Compound; Space group; Method; F_vib(50 K) [meV/atom]; F_vib(100 K) [meV/atom]; F_vib(200 K) [meV/atom]; F_vib(298 K) [meV/atom]; F_vib(600 K) [meV/atom]; F_vib(1000 K) [meV/atom]
K₂Zr(BO₃)₂; R3̄m, rhombohedral; r2SCAN meta-GGA; 87; 85; 76; 59; -23; -184
Tl₃ThF₇; Cmcm, orthorhombic; r2SCAN meta-GGA; 29; 23; -2; -37; -187; -445
LaTmO₃; Pnma, orthorhombic; r2SCAN meta-GGA; 51; 48; 35; 13; -93; -291
NbPt₂; Immm, orthorhombic; r2SCAN meta-GGA; 25; 21; -1; -34; -180; -432
Tl2Ni(SO4)2·6H2O; P21/c; r2SCAN+U; 170; 168; 158; 143; 70; -69
ZnScRhO₄; Imma, orthorhombic; r2SCAN meta-GGA; 68; 67; 60; 45; -36; -198
SrIr₂O₆; P3̄1m, trigonal; r2SCAN meta-GGA; 66; 64; 54; 36; -54; -228
Ca₂NiTeO₆; P2₁/c, monoclinic; r2SCAN+U; 66; 64; 56; 40; -44; -211